Computed values

When Ti4IrRh (space group P4/mmm) is calculated with PET-OMAD-S (machine-learned potential), the unit-cell volume (Z = 1) is 89.12 Å³ and the volume per atom is 14.85 Å³.
When orthorhombic In2BAl2Sb5 (space group Imm2, #44) is calculated with SCAN+rVV10, the unit-cell volume (Z = 2) is 570.7 Å³.